DFT results

ZrTiMoO6 in Cm; r2SCAN; maximum site-projected spin moment 1.610 μ_B
tetragonal CsRb2MnO4 in I-42m, at 1 GPa; HSE06; maximum site-projected spin moment 1.652 μ_B
Sm2CrMoO8 in I-4m2, +4.5% uniaxial strain along [001], other dimensions held; HISS; maximum site-projected spin moment 4.929 μ_B